At the r2SCAN level, B19′ NiTi (remark: doubtful) shows a volume of the unit cell of 54.10 Å³ and a number of atoms in the cell of 4.
According to revPBE+D3, trigonal elemental selenium [P3<sub>2</sub>21, No. 154] has a volume of the conventional unit cell of 70.05 Å³, a number of atoms in the cell of 3 and a volume per atom of 23.35 Å³.
At the PBE level, CsGdS<sub>2</sub> [P6<sub>3</sub>/mmc, No. 194] shows a cell volume V of 240.6 Å³ and a number of formula units Z of 2.
At the r2SCAN level, Li3Zn2Be2Al3S10 [I-42d] shows a unit cell volume (Z = 4) of 1469 Å³ and a volume per atom of 18.36 Å³.